DFT results

[GGA-PBEsol] Zr8Pt4Zn3Hg (Immm): conventional cell volume = 579.3 Å³, number of atoms in the cell = 32, volume per atom = 18.10 Å³
[r2SCAN+U] Ca8Ni15SiO24(O2)8 (Pm): cell volume = 822.4 Å³, number of formula units Z = 1, volume per atom = 12.85 Å³